Computed values

When SeTe2 [P1] (+1% biaxial strain in the (001) plane) is calculated with HSE06+D3, the first-shell Se bond distance (max.) is 2.591 Å and the perpendicular strain ε_⊥ along the (001) normal is 0.171 %.